Simulation summary

| Compound | Symmetry | Functional | Remark | Result |
|---|---|---|---|---|
| CoMo/amorphous HfO2 interface | - | r2SCAN | a learned potential made the glass | vacuum WF of the gate electrode with the dielectric removed 4.127 eV; work of separation W_sep without relaxation 2.607 J/m² |
| Li2TaO3 | Immm, No. 71 | r2SCAN | - | plasma frequency 4.05 eV; RMS Fermi velocity 5.54 ×10⁵ m/s; ρ0 × λ 17.9 ×10⁻¹⁶ Ω m²; smallest intraband plasma frequency 0.85 eV; highest plasma frequency ωp in any direction 5.99 eV; electrical resistivity times electron mean free path (ρ·λ) for transport along the best axis 9.41 ×10⁻¹⁶ Ω m² |